Computed values

optPBE-vdW run on TiGe₂ (Fddd), same cell size and shape as TiSi₂ finished: computed band gap = 0.0 eV; vs experiment: unstrained TiGe2 (Fddd): band gap 0 eV (metallic, no gap)
HSE06 run on Ba₂SnBi₂ (Cmc2₁) finished: computed band gap = 0.2 eV
r²SCAN run on TiCrB₄ (Immm) finished: computed band gap = 0.0 eV
HSE06 run on Ca4AuZn (P4/mmm) finished: computed band gap = 0.0 eV
SCAN run on CdI2-type TiCl2 (P-3m1) finished: computed band gap = 0.9 eV
HSE06 run on K₂In₂GeO₆ (C2/m) finished: computed band gap = 3.9 eV
HSE06 run on Sc₄GeSe₃ (I4/mmm) finished: computed band gap = 0.0 eV
HSE06 run on CuMn₂GeS₄ (I4̄2m) finished: computed band gap = 0.1 eV